compound	space group	functional	result
Ba4MnP4	P42/nmc	r²SCAN+rVV10	distance between the nearest manganese and phosphorus atoms 2.33 Å; distance between the nearest barium and phosphorus atoms 3.30 Å
Hf3Zr2Si4	#14	r2SCAN meta-GGA	nearest-neighbour spacing d(Si–Si) 2.45 Å; distance between the nearest hafnium and silicon atoms 2.62 Å; distance between the nearest zirconium and silicon atoms 2.77 Å
TiGeTe4	#36	r²SCAN+rVV10	distance between the nearest germanium and tellurium atoms 2.67 Å; nearest-neighbour spacing d(Te–Te) 2.71 Å; distance between the nearest titanium and germanium atoms 2.72 Å
NbGa2	#62	r2SCAN meta-GGA	nearest-neighbour spacing d(Ga–Ga) 2.60 Å; distance between the nearest niobium and gallium atoms 2.65 Å
U2Ti	P6/mmm	r2SCAN meta-GGA	nearest-neighbour spacing d(U–U) 2.74 Å; nearest-neighbour spacing d(Ti–Ti) 2.78 Å
fluorite-type PtAl2	Fm-3m	r2SCAN meta-GGA	distance between the nearest platinum and aluminum atoms 2.56 Å
FrLiMnS2	#119	r²SCAN+rVV10	distance between the nearest lithium and sulfur atoms 2.42 Å; distance between the nearest manganese and sulfur atoms 2.42 Å; distance between the nearest francium and sulfur atoms 3.70 Å
Hg2TcF6	#2	r2SCAN meta-GGA	distance between the nearest technetium and fluorine atoms 1.93 Å; distance between the nearest mercury and fluorine atoms 2.22 Å
Cu2PuO6	#2	r²SCAN+U+rVV10	distance between the nearest plutonium and oxygen atoms 1.75 Å; distance between the nearest copper and oxygen atoms 1.85 Å
FePd3Cu2	#65	r2SCAN meta-GGA	distance between the nearest iron and palladium atoms 2.56 Å; distance between the nearest palladium and copper atoms 2.58 Å
Na2ZnSiO4	#33	r2SCAN meta-GGA	distance between the nearest silicon and oxygen atoms 1.63 Å; distance between the nearest zinc and oxygen atoms 1.93 Å; distance between the nearest sodium and oxygen atoms 2.23 Å
Fr2CeCl6	#164	r²SCAN+U	distance between the nearest cerium and chlorine atoms 2.63 Å; distance between the nearest francium and chlorine atoms 3.77 Å